First-principles data

Calculations on tetragonal Mo2O5P (I4_1/amd) with r²SCAN+U yield a highest magnetic moment on any atom of 1.44 μ_B, a μ_0M of 0.00 T and a min(E_non-FM) − E_FM of -33 meV per magnetic atom.